ZnLa2Ge2 (space group C2/m) | r2SCAN meta-GGA | mean Bader charge on lanthanum atoms: 1.40 e | mean Bader charge on zinc atoms: -0.31 e | mean Bader charge on germanium atoms: -1.24 e
PuMnPbO6 (space group P-31c) | r2SCAN meta-GGA | hull distance: 92 meV/atom | cohesive energy (E_coh): 5.03 eV atom⁻¹ | crystal density: 7.78 g/cc | heat of formation with spin-orbit effects included: -2.124 eV atom⁻¹
Cu7Ni5 (space group C2/m) | r2SCAN meta-GGA | net spin moment: 0.0 μ_B/atom
AgBr7 (space group P-1) | r2SCAN+rVV10 | me* at 8° from c: 0.23 m_0 | electron effective mass along a direction 18° from [100]: 1.3 m_0 | electron effective mass perpendicular to the ac plane: 4.6 m_0